First-principles data

formula; symmetry; functional; result
Hf₃S₅Se₃Ti; #156; rVV10; "unit cell volume 277.3 Å³; number of atoms in the cell 12; volume per atom 23.11 Å³"
W3Mo; Fm-3m; GGA-PBEsol; "unit-cell volume 249.6 Å³; number of formula units Z 4; volume per atom 15.60 Å³"
IrNi; #166; GGA-PBEsol; "volume of the unit cell (hexagonal axes, 6 atoms) 74.59 Å³; volume per atom 12.43 Å³"
C₅H₁₀CdN₄O₄S₂; #19; r2SCAN+D3(BJ); cell volume V (Z = 4) 1125 Å³